With r2SCAN+U, we obtain for Ba2CoF6 (space group #64) an electron DOS mass mde of 25 m0, an effective density of states at the conduction band edge at 300 K of 3.1e+21 per cm³, a CB1–CB2 separation within the CBM spin channel of 0.00 eV, a spin splitting between the conduction band edges of 1.05 eV, a DOS effective mass m*_DOS (holes) of 22 m0 and an effective density of states in the valence band at 300 K of 2.7e+21 per cm³.
With r2SCAN+rVV10, we obtain for KBCl4 (space group #11) an electron DOS mass mde of 0.64 m0, an effective density of states at the conduction band edge at 300 K of 1.3e+19 per cm³, an energy difference between the first and second conduction bands of 0.26 eV, an effective mass of a hole (m*h) of 5.0 m0, a DOS effective mass m*_DOS (holes) of 7.7 m0 and an effective density of states in the valence band at 300 K of 5.3e+20 per cm³.
With DFT (r2SCAN), we obtain for Ba2GdTaO6 (space group Fm-3m) an electron DOS mass mde of 1.5 m0, an effective density of states at the conduction band edge at 300 K of 4.5e+19 per cm³, a CB1–CB2 separation within the CBM spin channel of 0.00 eV, a spin splitting between the conduction band edges of 0.23 eV, an effective mass of a hole (m*h) of 1.1 m0 and a DOS effective mass m*_DOS (holes) of 2.9 m0.
With r2SCAN+rVV10, we obtain for Rb2LiIrCl6 (space group #164) an electron DOS mass mde of 3.9 m0, an effective density of states at the conduction band edge at 300 K of 1.9e+20 per cm³, an energy difference between the first and second conduction bands of 0.36 eV, an effective mass of a hole (m*h) of 3.1 m0, a DOS effective mass m*_DOS (holes) of 6.0 m0 and an effective density of states in the valence band at 300 K of 3.7e+20 per cm³.
With r2SCAN+U, we obtain for NiCr5O9 (space group P-3) an electron DOS mass mde of 3.6 m0, an effective density of states at the conduction band edge at 300 K of 1.7e+20 per cm³, a CB1–CB2 separation within the CBM spin channel of 2.20 eV, an effective mass of a hole (m*h) of 20 m0, a DOS effective mass m*_DOS (holes) of 22 m0 and an effective density of states in the valence band at 300 K of 2.7e+21 per cm³.
With r2SCAN+U, we obtain for TiTaO4 (space group #35) an electron DOS mass mde of 3.8 m0, an effective density of states at the conduction band edge at 300 K of 1.8e+20 per cm³, a CB1–CB2 separation within the CBM spin channel of 0.01 eV, an effective mass of a hole (m*h) of 26 m0, a DOS effective mass m*_DOS (holes) of 13 m0 and an effective density of states in the valence band at 300 K of 1.1e+21 per cm³.
Calculations on RbBi2(SeO3)F5 (space group #14) with DFT (r2SCAN) yield an electron DOS mass mde of 2.2 m0, an effective density of states at the conduction band edge at 300 K of 8.2e+19 per cm³, an energy difference between the first and second conduction bands of 0.00 eV, an effective mass of a hole (m*h) of 1.0 m0, a DOS effective mass m*_DOS (holes) of 1.2 m0 and an effective density of states in the valence band at 300 K of 3.2e+19 per cm³.
Calculations on half-Heusler LiAlSi with DFT (r2SCAN) yield an electron DOS mass mde of 0.65 m0, an effective density of states at the conduction band edge at 300 K of 1.3e+19 per cm³, an energy difference between the first and second conduction bands of 0.80 eV, an effective mass of a hole (m*h) of 0.25 m0, a DOS effective mass m*_DOS (holes) of 1.1 m0 and an effective density of states in the valence band at 300 K of 2.9e+19 per cm³.
With r2SCAN+U+rVV10, we obtain for TlMnPuBr6 (space group P-31c) an electron DOS mass mde of 14 m0, an effective density of states at the conduction band edge at 300 K of 1.3e+21 per cm³, a CB1–CB2 separation within the CBM spin channel of 0.00 eV, a spin splitting between the conduction band edges of 1.68 eV, a DOS effective mass m*_DOS (holes) of 23 m0 and an effective density of states in the valence band at 300 K of 2.7e+21 per cm³.
Calculations on K4U3NpO12 (space group #229) with r2SCAN+U yield an electron DOS mass mde of 13 m0, an effective density of states at the conduction band edge at 300 K of 1.2e+21 per cm³, a CB1–CB2 separation within the CBM spin channel of 0.16 eV, a DOS effective mass m*_DOS (holes) of 18 m0, an effective density of states in the valence band at 300 K of 2e+21 per cm³ and a VB1–VB2 splitting in the spin channel of the VBM of 0.44 eV.
Calculations on CsAlTe3 (space group #14) with r2SCAN+rVV10 yield an electron DOS mass mde of 2.2 m0, an effective density of states at the conduction band edge at 300 K of 8.3e+19 per cm³, an energy difference between the first and second conduction bands of 0.01 eV, an effective mass of a hole (m*h) of 1.0 m0, a DOS effective mass m*_DOS (holes) of 1.2 m0 and an effective density of states in the valence band at 300 K of 3.2e+19 per cm³.
With r2SCAN+rVV10, we obtain for LaAgTe2 (space group #38) an electron DOS mass mde of 0.41 m0, an effective density of states at the conduction band edge at 300 K of 6.6e+18 per cm³, an energy difference between the first and second conduction bands of 1.61 eV, an effective mass of a hole (m*h) of 0.53 m0, a DOS effective mass m*_DOS (holes) of 1.4 m0 and an effective density of states in the valence band at 300 K of 4e+19 per cm³.
With DFT (r2SCAN), we obtain for VO2F (space group #9) an electron DOS mass mde of 7.6 m0, an effective density of states at the conduction band edge at 300 K of 5.2e+20 per cm³, an energy difference between the first and second conduction bands of 0.09 eV, an effective mass of a hole (m*h) of 4.3 m0, a DOS effective mass m*_DOS (holes) of 4.8 m0 and an effective density of states in the valence band at 300 K of 2.7e+20 per cm³.
With r2SCAN+rVV10, we obtain for RbTlS2 (space group I4/mcm) an electron DOS mass mde of 0.49 m0, an effective density of states at the conduction band edge at 300 K of 8.7e+18 per cm³, an energy difference between the first and second conduction bands of 0.89 eV, an effective mass of a hole (m*h) of 1.4 m0, a DOS effective mass m*_DOS (holes) of 3.0 m0 and an effective density of states in the valence band at 300 K of 1.3e+20 per cm³.
With DFT (r2SCAN), we obtain for Sc3O3Se (space group #148) an electron DOS mass mde of 0.75 m0, an effective density of states at the conduction band edge at 300 K of 1.6e+19 per cm³, an energy difference between the first and second conduction bands of 0.24 eV, an effective mass of a hole (m*h) of 3.5 m0, a DOS effective mass m*_DOS (holes) of 11 m0 and an effective density of states in the valence band at 300 K of 9.5e+20 per cm³.
With r2SCAN+rVV10, we obtain for C16H14INO (space group #4) an electron DOS mass mde of 4.0 m0, an effective density of states at the conduction band edge at 300 K of 2e+20 per cm³, an energy difference between the first and second conduction bands of 0.00 eV, an effective mass of a hole (m*h) of 16 m0, a DOS effective mass m*_DOS (holes) of 13 m0 and an effective density of states in the valence band at 300 K of 1.2e+21 per cm³.
Calculations on Tl3PmSm2S6 (space group #12) with r2SCAN+rVV10 yield an electron DOS mass mde of 3.2 m0, an effective density of states at the conduction band edge at 300 K of 1.4e+20 per cm³, an energy difference between the first and second conduction bands of 0.19 eV, an effective mass of a hole (m*h) of 0.36 m0, a DOS effective mass m*_DOS (holes) of 0.38 m0 and an effective density of states in the valence band at 300 K of 5.8e+18 per cm³.
With r2SCAN+U, we obtain for TlCrWO6 (space group P312) an electron DOS mass mde of 1.4 m0, an effective density of states at the conduction band edge at 300 K of 4e+19 per cm³, a CB1–CB2 separation within the CBM spin channel of 0.55 eV, an effective mass of a hole (m*h) of 5.3 m0, a DOS effective mass m*_DOS (holes) of 7.8 m0 and an effective density of states in the valence band at 300 K of 5.5e+20 per cm³.
With DFT (r2SCAN), we obtain for KLiBaF4 (space group #63) an electron DOS mass mde of 0.59 m0, an effective density of states at the conduction band edge at 300 K of 1.1e+19 per cm³, an energy difference between the first and second conduction bands of 0.50 eV, an effective mass of a hole (m*h) of 3.9 m0, a DOS effective mass m*_DOS (holes) of 6.6 m0 and an effective density of states in the valence band at 300 K of 4.3e+20 per cm³.
With DFT (r2SCAN), we obtain for Pb2LuAl3O8 (space group #224) an electron DOS mass mde of 1.6 m0, an effective density of states at the conduction band edge at 300 K of 5e+19 per cm³, an energy difference between the first and second conduction bands of 0.00 eV, an effective mass of a hole (m*h) of 3.0 m0, a DOS effective mass m*_DOS (holes) of 6.1 m0 and an effective density of states in the valence band at 300 K of 3.7e+20 per cm³.
Calculations on C8H23Cl2N3V (space group #9) with r2SCAN+rVV10 yield an electron DOS mass mde of 9.1 m0, an effective density of states at the conduction band edge at 300 K of 6.9e+20 per cm³, a CB1–CB2 separation within the CBM spin channel of 0.00 eV, a spin splitting between the conduction band edges of 0.52 eV, a DOS effective mass m*_DOS (holes) of 11 m0 and an effective density of states in the valence band at 300 K of 9.8e+20 per cm³.
Calculations on C3H7N3O5 (space group #15) with r2SCAN+rVV10 yield an electron DOS mass mde of 10 m0, an effective density of states at the conduction band edge at 300 K of 8.1e+20 per cm³, an energy difference between the first and second conduction bands of 0.00 eV, an effective mass of a hole (m*h) of 6.3 m0, a DOS effective mass m*_DOS (holes) of 9.1 m0 and an effective density of states in the valence band at 300 K of 6.9e+20 per cm³.
Calculations on RaPbTeO6 (space group #149) with DFT (r2SCAN) yield an electron DOS mass mde of 0.44 m0, an effective density of states at the conduction band edge at 300 K of 7.4e+18 per cm³, an energy difference between the first and second conduction bands of 2.68 eV, an effective mass of a hole (m*h) of 5.8 m0, a DOS effective mass m*_DOS (holes) of 16 m0 and an effective density of states in the valence band at 300 K of 1.6e+21 per cm³.
With DFT (r2SCAN), we obtain for Cu2GaBSe4 (space group #82) an electron DOS mass mde of 0.14 m0, an effective density of states at the conduction band edge at 300 K of 1.3e+18 per cm³, an energy difference between the first and second conduction bands of 0.66 eV, an effective mass of a hole (m*h) of 0.80 m0, a DOS effective mass m*_DOS (holes) of 1.2 m0 and an effective density of states in the valence band at 300 K of 3.4e+19 per cm³.